MnCu4In (space group F-43m), +3% uniaxial strain along [110], other dimensions held; r2SCAN (remark: without LO-TO splitting); highest-frequency Γ mode without LO–TO splitting: 311 cm-1
ZrLi2Cl6 (space group #148); r2SCAN+rVV10; E_above_hull: 0.0 meV per atom; cohesive energy (E_coh): 4.07 eV atom⁻¹; density: 2.63 g cm⁻³ [lab value: ZrLi2Cl6 (phase not stated): density = 2.5 g/cm³ (298 K)]
SnPd2Te3Se3 (space group #8); MS-B86bl; D(E) averaged from about 0.4 eV below to about 0.4 eV above EF: 0.448 states/eV per atom
AlRhNpO6 (space group P42nm); r2SCAN+U; magnetic moment: 0.00 Bohr magnetons per atom
AlK2RbF6 (space group #14); r2SCAN; magnitude of e²qQ/h at the K site: 2.06 MHz; highest-frequency K NQR line: 1.13 MHz; electric field gradient Vzz at Al: 0.23 ×10²¹ V/m²; asymmetry parameter of the electric field gradient at Al: 0.12; magnitude of e²qQ/h at the Al site: 0.821 MHz; highest-frequency Al NQR line: 0.246 MHz
Ga2CdO4 (space group #111); r2SCAN; volume per atom: 14.0 Å³ per atom
CaO (100)/AlGa3N4 (010) [wurtzite (11-20)] stack; r2SCAN+rVV10 with HSE06 band edges; VBO (CaO relative to AlGa3N4): -0.532 eV; CBO (CaO relative to AlGa3N4): 1.05 eV
SnVW2S8 (space group #44); r2SCAN+D3(BJ); D(E) averaged from about 0.4 eV below to about 0.4 eV above EF: 0.206 states/eV per atom; spin polarisation of the electronic states near the Fermi level: 34.47 %; maximum site-projected spin moment: 1.239 μB
InBiSb2Se6 (space group #8); MACE-MPA-0+D3(BJ) (machine-learned potential); volume per atom: 26.4 Å³ per atom
ZnSn3O6 (space group Ia-3); r2SCAN; magnetic moment: 0.00 Bohr magnetons per atom
Bi2CaO6 (space group #162), mobile electrons; r2SCAN with spin–orbit coupling; highest power factor normalised by the relaxation time at room temperature: 2.5 ×10¹⁰ W/(m K² s); highest power factor normalised by the relaxation time at 600 K: 6.8 ×10¹⁰ W/(m K² s); highest power factor normalised by the relaxation time at 900 K: 12 ×10¹⁰ W/(m K² s)
BaO2 (space group #64); r2SCAN shifted to the HSE06 gap; real part of the refractive index for E ∥ a at 589 nm: 1.79; refractive index for 589 nm light polarised parallel to the b-axis: 1.92; n (E ∥ c, λ = 589 nm): 1.79 [lab value: BaO2 (I4/mmm): refractive index = 1.775 (at 589 nm, middle principal value), refractive index = 1.85 (at 589 nm, greatest principal value)]